Calculated properties

W₂SO₅ [P4mm], +1.2% shear strain between [001] and [110] | mBJ | calculated band gap: 1.66 eV
C₁₆H₁₅ClN₂O₆ [P-1] | r²SCAN+rVV10 | m_e* (21° from [1−10]): 2.8 mₑ | effective electron mass at 20° to the a direction: 6.4 mₑ
Ag₂ZnI₄ [Pmn2₁] | r²SCAN+rVV10 | bulk modulus: 19 GPa
NiTaO₄ [P2/c] | r²SCAN+U | Ni-site μ_spin magnitude (incl. SOC): 1.06 μ_B | spin contribution to the total magnetic moment with SOC: 1.00 μB per formula unit
Sr2NpPuN4 [P2/m] | r2SCAN | average QTAIM charge of Sr: 1.42 e | average QTAIM charge of Np: 2.08 e | average QTAIM charge of Pu: 1.97 e | average QTAIM charge of N: -1.72 e
PTeSe [C2/m] | r2SCAN | formation energy per atom: 0.11 eV per atom
Na2OsO4 [P-62m] | r²SCAN with spin–orbit coupling (remark: The undoped crystal's own electrons and holes change the coefficient by 10 μV/K or more up to 10¹⁹ per cm³ at 600 K and up to 10²⁰ at 900 K, and the second set's often at heavier doping and lower temperature too. Those values hang on the gap, and on giving electrons and holes the same relaxation time. r2SCAN usually makes a gap too narrow. HSE06 gives these bands a gap of 1.79 eV) | intrinsic carrier conc. (T = 300 K): 2.6e+16 per cm³ | intrinsic carrier conc. (T = 600 K): 1.1e+19 per cm³ | intrinsic carrier conc. (T = 900 K): 9.4e+19 per cm³
PtNi₂Si₂ [P4/mbm] | HSEsol+SOC | density of states within about 0.2 eV of the Fermi energy: 0.098 states/eV per atom
Mg2InPN4 [Pmn21] | r2SCAN | highest polar LO phonon frequency: 980 cm-1
Ba2FePtO6 [Fm-3m] | r²SCAN+U (remark: metallic, and in good metals electrons carry most of the heat) | ratio of bulk to shear moduli (K/G): 1.93 | speed of longitudinal sound waves: 5.90 km/s | shear sound velocity: 3.27 km/s | mean sound speed: 3.64 km/s | Debye characteristic temperature: 460 K | κ_min: 1.2 W/m·K
CmPoBr [P4/nmm] | r²SCAN+rVV10 shifted to the HSE06 gap | calculated optical absorption onset relative to E_g: 0.40 eV | lowest photon energy with direct absorption coefficient α_dir ≥ 10 μm⁻¹: 1.94 eV | direct absorption coefficient at 589 nm: 15 per μm | ideal solar conversion efficiency of a 0.5 micron thick PV cell without phonon-assisted absorption: 15.5 %
Ca2W3O8 [Cm] | r²SCAN+U | r2SCAN+U phonon thermal conductivity in the a direction at room temperature from Boltzmann transport theory: 7.34 W/m·K | κ_lat,b (300 K, BTE, r²SCAN+U): 11.14 W/m·K | κ_L along c at room temperature (r2SCAN+U, phonon BTE): 13.36 W/m·K | lattice thermal conductivity along the most conductive direction at room temperature (BTE, r2SCAN+U): 13.50 W/m·K | MFP above which phonons contribute half of κ_L at room temperature from the Boltzmann transport equation with r²SCAN+U: 70.2 nm | average lattice thermal conductivity of the isotopically pure crystal at room temperature (BTE, r2SCAN+U): 10.69 W/m·K
NpSi₃ [P4/mmm] | MACE-MPA-0 (machine-learned potential) | Hill shear modulus: 87.61 GPa | VRH Young's modulus: 213.2 GPa | polycrystalline Poisson's ratio ν (Hill average): 0.217 | longitudinal sound speed in the polycrystalline material: 5.428 km/s | v_t (polycrystal): 3.263 km/s | Debye temperature from elastic wave velocities: 424.6 K
Ru₂TiCN₂ [I4/mmm], on the lattice of Hf2TiCN2 | r2SCAN | calculated band gap: 0.00 eV
LaMgAg₂In₂ [P-3m1] | r2SCAN | average interband ε₂ between 800 and 2500 nm: 31
CoB₂S₄O₁₆ [P2₁/c], (10-2) surface, terminated by a half layer of O, with a half layer of O and S beneath, from the bulk band edges | r²SCAN+U | surface electron affinity χ: 5.25 eV
Al₂Si₂O₇ [C2/c], B-on-Si substitution | r²SCAN with HSE06 band edges (remark: further charges may be stable) | ZPL energy for electron capture by the 0 charge state: 5.29 eV | mean phonon energy ħω for electron capture at q = 0: 95 meV | luminescence band maximum for radiative capture of an electron by the defect with charge 0: 4.10 eV
Rh₃Te₄ [C2/m] | r2SCAN | vibrational free energy at 50 K: 23 meV atom⁻¹ | vibrational free energy at 100 K: 18 meV atom⁻¹ | vibrational free energy at 200 K: -6 meV atom⁻¹ | vibrational free energy at 298 K: -41 meV atom⁻¹ | vibrational free energy at 600 K: -194 meV atom⁻¹ | vibrational free energy at 1000 K: -455 meV atom⁻¹
CoPTe [Pmn2₁], (100) surface, 3.6 Å film | HSE06 (remark: doubtful: it includes the strain energy of another functional's geometry) | surface energy: 1.08 J/m^2
In4Te3 [Pnnm] | r²SCAN+rVV10 and r²SCAN | position of the strongest infrared absorption band: 102 cm-1 | intensity of the strongest IR band: 200 km/mol | ΣI_IR: 1519 km/mol | highest polar LO phonon frequency: 205 cm-1
Ta3Ni2Si [Fd-3m] | r2SCAN | L* value: 78 | CIELAB red-green coordinate a*: 2 | b*: 2 | C* (CIELAB color): 3
MnTiF6 [Fm-3m], -0.5% biaxial strain in the (111) plane | PBEsol | largest local spin magnetic moment μ_spin: 4.516 μ_B | MAE (positive for easy axis): 0.000 meV atom⁻¹ | MAE per unit volume (positive for easy-axis anisotropy): 0.001 MJ/m³ | energy relative to the unstrained structure: 0.253 meV atom⁻¹ | ⟨σ_∥⟩ (tension positive): -0.355 GPa
pyrochlore Lu2V2O7 [Fd-3m], (110) surface | r²SCAN+U+rVV10 | surface energy: 1.53 J/m^2
ScZrInGa [P4mm] | r2SCAN | absorption cross section per unit volume of a small sphere in water from 400 to 700 nm: 14 μm²/μm³ | absorption cross section per unit volume of a small sphere in water from 700 to 1350 nm: 6.3 μm²/μm³